Computed values

Task: estimate the r²SCAN+U result for rubidium lithium uranium chloride (Rb2LiUCl6) (space group Fm-3m).
Answer: main component Vzz of the EFG tensor at Rb 0.00 ×10²¹ V/m², main component Vzz of the EFG tensor at Li 0.00 ×10²¹ V/m², main component Vzz of the EFG tensor at U 0.00 ×10²¹ V/m², main component Vzz of the EFG tensor at Cl 2.76 ×10²¹ V/m², chlorine electric field gradient (EFG) asymmetry parameter 0.00 and magnitude of e²qQ/h at the Cl site 5.45 MHz

Q: What does PET-OMat-S (machine-learned potential) give for the Ta-Ni compound TaNi (space group Pnma)?
A: The Voigt–Reuss–Hill shear modulus is 49.48 GPa, the VRH Young's modulus is 137.1 GPa, the ν_VRH is 0.386, the speed of sound (longitudinal, polycrystalline) is 4.427 km s⁻¹, the isotropic aggregate VS is 1.909 km s⁻¹ and the elastic-constant Debye temperature TD is 262.4 K.

Q: What does SOGGA give for AlB2-type hafnium diboride (space group P6/mmm)?
A: The lowest zone-centre optic mode frequency (negative when imaginary) is 459.3 cm^-1.

Q: What does CAM-B3LYP give for LaVO4 (lanthanum vanadate) (space group I4_1/a)?
A: The lowest zone-centre optic mode frequency (negative when imaginary) is 109.9 cm^-1.

Q: What does r²SCAN give for silver bismuth indium sulfide (AgBiIn4S8) (space group R3m) (at 300 kelvin)?
A: The κL,a is 1.6 W m-1 K-1, the phonon thermal conductivity along b is 1.6 W m-1 K-1 and the lattice part of the thermal conductivity along c is 1.9 W m-1 K-1.

Task: estimate the r²SCAN result for the Hf-Ag-Zn compound Hf2AgZn3 (space group Fmmm).
Answer: main component Vzz of the EFG tensor at Ag 10.9 ×10²¹ V/m² and silver electric field gradient (EFG) asymmetry parameter 0.04

Q: What does r²SCAN+rVV10 shifted to the HSE06 gap give for thallium tantalum selenide (Tl4Ta2Se11) (space group P-1)?
A: The refractive index at 589 nm at 4° to the c axis is 3.72, the real part of the refractive index at 589 nm with the electric field 15° off the a axis is 3.84 and the refractive index at 589 nm in a direction 20° from the b axis is 3.97.

Task: estimate the RPA, on RPBE's structures result for the (0001) surface of Zr3N (space group P63/mmc) (sites: 1).
Answer: CO adsorption energy (RPA) -3.05 eV